Calculated properties

Q: What does DFT (r2SCAN) give for Hf2Pt in I4/mmm?
A: The η_Q(Hf) is 0.00.

Task: estimate the DFT (r2SCAN) result for intermetallic CoIr3 in Pm-3m.
Answer: η_Q(Co) 0.00 and abs(C_Q) for Co 5.01 MHz

Q: What does DFT (r2SCAN) give for TaAgAu in P4/nmm?
A: The η_Q(Ta) is 0.00, the zz component of the Ag electric-field-gradient tensor in its principal axis system is 1.17 ×10²¹ V/m² and the η_Q(Ag) is 0.00.

Q: What does DFT (r2SCAN) give for HfRhIrCu in Pmmm?
A: The η_Q(Hf) is 0.73, the zz component of the Rh electric-field-gradient tensor in its principal axis system is -7.00 ×10²¹ V/m² and the η_Q(Rh) is 0.34.

Q: What does DFT (r2SCAN) give for RbLi3Cd4F12 in Im-3?
A: The η_Q(Cd) is 0.00, the zz component of the F electric-field-gradient tensor in its principal axis system is 6.34 ×10²¹ V/m² and the η_Q(F) is 0.70.

Task: estimate the DFT (r2SCAN) result for intermetallic Hf2PtAl3 in R-3m.
Answer: η_Q(Hf) 0.00, zz component of the Al electric-field-gradient tensor in its principal axis system -0.92 ×10²¹ V/m², abs(C_Q) for Al 3.27 MHz and highest ν_NQR(Al) 0.884 MHz

Task: estimate the DFT (r2SCAN) result for intermetallic HfAu4Zn2 in R-3m.
Answer: η_Q(Hf) 0.00, zz component of the Zn electric-field-gradient tensor in its principal axis system 4.46 ×10²¹ V/m² and η_Q(Zn) 0.00

Q: What does r2SCAN+rVV10 give for the cerium mercury bromide CeHgBr6 in P-31m?
A: The η_Q(Ce) is 0.01, the zz component of the Br electric-field-gradient tensor in its principal axis system is 18.5 ×10²¹ V/m², the η_Q(Br) is 0.81, the abs(C_Q) for Br is 138 MHz and the highest ν_NQR(Br) is 76.0 MHz.